{"compound": "Zn4P6N12S", "space_group": "I-43m", "system": "-1.5% uniaxial strain along [111]", "method": "r²SCAN", "volume [Å³/atom]": 11.8}
{"compound": "Ca₂IrAl₃", "space_group": "#194", "method": "r²SCAN", "phonon-limited resistivity at 300 K [μΩ cm]": 42.0}
{"compound": "Mg₂V₃O₈", "space_group": "#186", "method": "r²SCAN+U", "bulk over shear modulus": 2.20, "longitudinal sound speed [km/s]": 7.83, "transverse sound speed [km/s]": 4.17, "mean sound speed [km/s]": 4.66, "Debye temperature [K]": 632, "minimum lattice thermal conductivity [W/(m K)]": 1.9}
{"compound": "Cu₂FeO₂(BO₃)", "space_group": "#14", "method": "r²SCAN+U", "electron mass (at 15° from the normal to the ab plane) [m_e]": 8.0, "electron mass (at 15° from a) [m_e]": 38}
{"compound": "Ga5Hf11O22", "space_group": "Pc", "system": "no spin", "method": "r²SCAN", "energy of formation [eV/atom]": -3.23}
{"compound": "RuAl2", "space_group": "Fddd", "method": "r²SCAN", "quadrupole coupling size (Al) [MHz]": 6.98, "highest NQR line (Al) [MHz]": 2.07}
{"compound": "silicon(111) [Fd3̄m] on top of antimony telluride (0001) [R3̄m]", "method": "r²SCAN+rVV10 with HSE06 band edges", "valence offset (film less substrate) [eV]": -0.108, "conduction offset (film less substrate) [eV]": 0.796}
{"compound": "Ni₃Pt₃Al₂", "space_group": "#47", "method": "r²SCAN", "remark": "metallic, and in good metals electrons carry most of the heat", "bulk over shear modulus": 2.13, "longitudinal sound speed [km/s]": 5.24, "transverse sound speed [km/s]": 2.82, "mean sound speed [km/s]": 3.15, "Debye temperature [K]": 398, "minimum lattice thermal conductivity [W/(m K)]": 1.1}